Simulation summary

compound	symmetry	system	theory	lowest zone-center optical phonon frequency (negative if imaginary) [cm-1]
W2TiSiC4	P3m1	(0001) plane strained biaxially by -1%	PET-MAD-S 1.6 (machine-learned potential)	62.24
CsKAsH	P3m1	-	B1WC	43.49